Simulation summary

Calculations on orthorhombic SrMgLa$_2$ in Pmm2 with LDA yield a calculated electronic band gap of 0.00 eV.